First-principles data

r2SCAN predicts that hexagonal HfAgSi (P-6m2, #187) has a bulk modulus B0 of 144 GPa.

HSE06 predicts that RbNaZn2Sb2 (P-3m1) has a calculated band gap of 1.4 eV.

r2SCAN predicts that tetragonal Cu4MnSe4 (I-42m, #121) (under 8 GPa pressure) has a unit-cell edge length a of 5.377 Å, a lattice constant c of 10.99 Å, a volumetric mass density of 6.532 g cm⁻³, a mean NN distance of 2.352 Å, a distance from manganese to the closest atom in its first coordination shell of 2.433 Å and a longest Mn–neighbour distance in the first coordination sphere of 2.689 Å.

r2SCAN predicts that triclinic Pd3(AsO4)2 (P-1, #2) has a calculated volume deformation potential of the minimum direct band gap of -1.01 eV and an incompressibility K of 27.6 GPa.

r2SCAN gives the orthorhombic CaRu2B2 (101) surface (Fddd, #70) a surface energy per unit area of 1.5 J m-2.

HSE06+SOC gives conduction electrons in rock-salt lead telluride (Fm-3m, #225) a Seebeck coefficient S at T = 600 K and doping concentration 1e+18 cm⁻³ of -124 μV/K, a Seebeck coefficient S at T = 600 K and doping concentration 1e+19 cm⁻³ of -177 μV/K and a Seebeck coefficient S at T = 600 K and doping concentration 1e+20 cm⁻³ of -81 μV/K.

r2SCAN predicts that the orthorhombic Cu2In2O5 (110) surface (Pna2_1, #33) (top layer O, then Cu, InO (out of In2O) and InO3, from the bulk band edges) has a valence band maximum below the vacuum level of 5.3 eV.

r2SCAN predicts that tetragonal Pd2PtPb (P4/mmm, #123) has a calculated band gap in the presence of spin-orbit coupling of 0.00 eV.